We ran r2SCAN meta-GGA on NaCl-type CrC (-0.8% biaxial strain in the (110) plane) and found that its lowest zone-centre optic mode frequency (negative when imaginary) is 434.0 cm^-1.
We ran r²SCAN+D3(BJ) on As4Se3 (space group R-3m) (at 1.5 GPa) and found that its lowest zone-centre optic mode frequency (negative when imaginary) is 30.13 cm^-1.
When AgInSe (space group Cmcm) (on the lattice of KInSe) is calculated with DFT (PBEsol), the lowest zone-centre optic mode frequency (negative when imaginary) is -86.31 cm^-1.
We ran HSE12 on Ca4SbAs (space group P4/mmm) and found that its lowest zone-centre optic mode frequency (negative when imaginary) is 99.40 cm^-1.
When TiAl (space group Fd-3m) is calculated with r2SCAN meta-GGA, the lowest zone-centre optic mode frequency (negative when imaginary) is 199.7 cm^-1.
When SrW2O6 (space group C2/m) (-1.5% biaxial strain in the (001) plane, other dimensions held) is calculated with HISS+SOC, the lowest zone-centre optic mode frequency (negative when imaginary) is 115.4 cm^-1.
We ran DFT (PBEsol) on NaCl (+2.4% biaxial strain in the (110) plane, other dimensions held) and found that its lowest zone-centre optic mode frequency (negative when imaginary) is 135.6 cm^-1, its one-third of the trace of the high-frequency dielectric tensor is 2.527 and its direction-averaged n(0) is 1.590. In experiments on unstrained NaCl (Fm-3m), the electronic permittivity is 2.32 (squared refractive index extrapolated from visible to infinite wavelength) and the refractive index is 1.522 (at 4000 nm, 293 K).
We ran PET-OMat-S (machine-learned potential) on WPd3In2 (space group P4/mmm) and found that its lowest zone-centre optic mode frequency (negative when imaginary) is 51.36 cm^-1.